Computed values

Calculations on Ti6PtGa (Pm-3) with r²SCAN (remark: the magnetic order is undecided) yield a largest site-resolved magnetic moment of 0.08 μB, a J$_s$ of 0.06 T, an abs((N_↑ − N_↓)/(N_↑ + N_↓)) at E$_F$ of 2 % and an E(lowest non-FM order) − E(FM) of 0.0 meV per magnetic atom.
Calculations on YMoO$_3$ (Pnma) with r²SCANh yield a largest site-resolved magnetic moment of 1.56 μB, a J$_s$ of 0.00 T and an E(lowest non-FM order) − E(FM) of -125 meV per magnetic atom.
Calculations on NbMoO$_4$ (Cmmm) with r²SCAN yield a largest site-resolved magnetic moment of 1.44 μB, a J$_s$ of 0.00 T, an abs((N_↑ − N_↓)/(N_↑ + N_↓)) at E$_F$ of 0.00 % and an E(lowest non-FM order) − E(FM) of -85 meV per magnetic atom.
With r²SCAN, we obtain for Ba(O$_2$)$_3$ (C2/c) a largest site-resolved magnetic moment of 0.47 μB, a J$_s$ of 0.41 T and an E(lowest non-FM order) − E(FM) of 2 meV per magnetic atom.